BeCdTe2 in Cm / DFT-HSE06 / high-frequency dielectric constant 7.10 / refr. index 2.66 / refractive index anisotropy (Δn) 0.072 / reflectance in the transparent region below the gap 0.206 / αel 17.8 Å³ per formula unit
Ca3O7Ti2 in Cmcm / DFT-r2SCAN (remark: has imaginary modes) / high-frequency dielectric constant 4.92 / refr. index 2.22 / refractive index anisotropy (Δn) 0.048 / reflectance in the transparent region below the gap 0.143 / αel 19.3 Å³ per formula unit / highest polar LO phonon frequency 828 1/cm [experiment: Ca3O7Ti2 (Cmc21): refractive index 2.22 (at 589 nm, greatest principal value)]
stibivanite-2O (O5Sb2V) / r²SCAN+U and PBEsol+U / high-frequency dielectric constant 4.95 / ionic permittivity 6.18 / refr. index 2.23 / refractive index anisotropy (Δn) 0.138 / reflectance in the transparent region below the gap 0.144 / αel 16.4 Å³ per formula unit
CaCuF6 in P-1 / r²SCAN and HSE06 / high-frequency dielectric constant 3.25 / ionic permittivity 5.29 / refr. index 1.80 / refractive index anisotropy (Δn) 0.249 / reflectance in the transparent region below the gap 0.082 / αel 10.3 Å³ per formula unit
Mo2Se6W in P3m1 / DFT-HSE06 / high-frequency dielectric constant 11.6 / refr. index 3.40 / refractive index anisotropy (Δn) 1.477 / reflectance in the transparent region below the gap 0.297 / αel 35.6 Å³ per formula unit
Ca6NbO8 in Fm-3m / DFT-HSE06 / high-frequency dielectric constant 3.41 / refr. index 1.85 / refractive index anisotropy (Δn) 0.000 / reflectance in the transparent region below the gap 0.088 / αel 22.7 Å³ per formula unit
NaCl-type strontia / revPBE+D3 / high-frequency dielectric constant 3.76 [experiment: electronic permittivity 3.31 (square of refractive index)]
AgAlHg2Te4 in I-42m / r²SCAN and r²SCAN+rVV10 / high-frequency dielectric constant 10.5 / ionic permittivity 6.67 / refr. index 3.24 / refractive index anisotropy (Δn) 0.001 / reflectance in the transparent region below the gap 0.279 / αel 47.1 Å³ per formula unit
CsO6Te2 in R-3m / DFT-HSE06 / high-frequency dielectric constant 5.12 / refr. index 2.26 / refractive index anisotropy (Δn) 0.309 / reflectance in the transparent region below the gap 0.150 / αel 19.6 Å³ per formula unit
LaTe3Y in Cmcm / r²SCAN and r²SCAN+rVV10 / high-frequency dielectric constant 9.39 / ionic permittivity 9.47 / refr. index 3.07 / refractive index anisotropy (Δn) 0.092 / reflectance in the transparent region below the gap 0.258 / αel 29.6 Å³ per formula unit
BaGa2O3S in Imm2 / DFT-HSE06 / high-frequency dielectric constant 3.61 / refr. index 1.90 / refractive index anisotropy (Δn) 0.035 / reflectance in the transparent region below the gap 0.096 / αel 13.6 Å³ per formula unit
HfAuAl in F-43m / DFT-r2SCAN / high-frequency dielectric constant 17.7 / ionic permittivity 3.26 / refr. index 4.20 / refractive index anisotropy (Δn) 0.000 / reflectance in the transparent region below the gap 0.379 / αel 12.3 Å³ per formula unit
AgAlSe4Sn in I-4 / DFT-HSE06 / high-frequency dielectric constant 6.58 / refr. index 2.57 / refractive index anisotropy (Δn) 0.005 / reflectance in the transparent region below the gap 0.193 / αel 29.0 Å³ per formula unit
GeLi2S4Zn in Pc / DFT-r2SCAN / high-frequency dielectric constant 4.58 / ionic permittivity 2.64 / refr. index 2.14 / refractive index anisotropy (Δn) 0.049 / reflectance in the transparent region below the gap 0.132 / αel 20.8 Å³ per formula unit
Cu2Na2O6Te in C2/m / DFT-HSE06 / high-frequency dielectric constant 3.31 / refr. index 1.82 / refractive index anisotropy (Δn) 0.394 / reflectance in the transparent region below the gap 0.084 / αel 14.0 Å³ per formula unit
C4H4O4N2 in P2_1/c / DFT-HSE06 / high-frequency dielectric constant 3.10 / refr. index 1.76 / refractive index anisotropy (Δn) 0.627 / reflectance in the transparent region below the gap 0.076 / αel 13.6 Å³ per formula unit
MgNbF6 in C2/m / DFT-HSE06 / high-frequency dielectric constant 2.05 / refr. index 1.43 / refractive index anisotropy (Δn) 0.010 / reflectance in the transparent region below the gap 0.032 / αel 7.18 Å³ per formula unit
BaNb2O3(AsO4)2 in R-3m / DFT-HSE06 / high-frequency dielectric constant 3.66 / refr. index 1.91 / refractive index anisotropy (Δn) 0.100 / reflectance in the transparent region below the gap 0.098 / αel 27.9 Å³ per formula unit
α-samarium metaborate / DFT-r2SCAN / high-frequency dielectric constant 3.15 / ionic permittivity 5.31 / refr. index 1.78 / refractive index anisotropy (Δn) 0.088 / reflectance in the transparent region below the gap 0.078 / αel 9.87 Å³ per formula unit
Na2HgSiO4 in I-42m / DFT-r2SCAN / high-frequency dielectric constant 3.38 / lowest zone-center optical phonon frequency 49 1/cm / max. Gamma-point phonon frequency (incl. LO/TO splitting) 935 1/cm / mean infrared-active phonon frequency 86 1/cm
FeMnO5Y in Pbam / r²SCAN+U and HSE06 / high-frequency dielectric constant 5.28 / ionic permittivity 9.90 / refr. index 2.30 / refractive index anisotropy (Δn) 0.234 / reflectance in the transparent region below the gap 0.155 / αel 12.4 Å³ per formula unit
wakefieldite (yttrium vanadate), r2SCAN-D4 optimized structure / DFT-r2SCAN / high-frequency dielectric constant 3.97
AsCsEuS3 in P2_1/c / DFT-HSE06 / high-frequency dielectric constant 4.60 / refr. index 2.15 / refractive index anisotropy (Δn) 0.103 / reflectance in the transparent region below the gap 0.133 / αel 21.7 Å³ per formula unit
CdTe4Zn3 in P-43m / DFT-HSE06 / high-frequency dielectric constant 7.29 / refr. index 2.70 / refractive index anisotropy (Δn) 0.000 / reflectance in the transparent region below the gap 0.211 / αel 38.4 Å³ per formula unit
CrLaO6Sb in Cc / r²SCAN+U and HSE06 / high-frequency dielectric constant 4.19 / ionic permittivity 13.8 / refr. index 2.05 / refractive index anisotropy (Δn) 0.168 / reflectance in the transparent region below the gap 0.118 / αel 14.8 Å³ per formula unit
YAgP2Se6 in P-31c / DFT-HSE06 / high-frequency dielectric constant 6.40 / refr. index 2.53 / refractive index anisotropy (Δn) 0.403 / reflectance in the transparent region below the gap 0.188 / αel 39.1 Å³ per formula unit
beta-magnesium sulphate / DFT-r2SCAN / high-frequency dielectric constant 2.47 / ionic permittivity 5.54 / refr. index 1.57 / refractive index anisotropy (Δn) 0.005 / reflectance in the transparent region below the gap 0.050 / αel 5.36 Å³ per formula unit [experiment: MgSO4 (orthorhombic, Cmcm): refractive index 1.56 (at 589 nm, single value)]
Ta2O5 in Pmmn / DFT-HSE06 / high-frequency dielectric constant 4.36 / refr. index 2.09 / refractive index anisotropy (Δn) 0.259 / reflectance in the transparent region below the gap 0.124 / αel 12.2 Å³ per formula unit [experiment: Ta2O5 (phase not stated): electronic permittivity 4.84 (refractive index squared), refractive index 2.27 (at 488 nm)]
CaAlH5 in P21/c / DFT-r2SCAN / high-frequency dielectric constant 4.11 / ionic permittivity 6.76 / refr. index 2.03 / refractive index anisotropy (Δn) 0.055 / reflectance in the transparent region below the gap 0.115 / αel 8.42 Å³ per formula unit
octalithium plumbate (Li8PbO6) in R-3 / DFT-HSE06 / high-frequency dielectric constant 3.29 / refr. index 1.81 / refractive index anisotropy (Δn) 0.036 / reflectance in the transparent region below the gap 0.083 / αel 14.2 Å³ per formula unit
alpha-trilithium antimonide / DFT-r2SCAN / high-frequency dielectric constant 7.17 / ionic permittivity 4.31 / refr. index 2.68 / refractive index anisotropy (Δn) 0.055 / reflectance in the transparent region below the gap 0.208 / αel 12.7 Å³ per formula unit
kieserite-type MgSeO4·H2O / DFT-HSE06 / high-frequency dielectric constant 2.52 / refr. index 1.59 / refractive index anisotropy (Δn) 0.073 / reflectance in the transparent region below the gap 0.052 / αel 7.76 Å³ per formula unit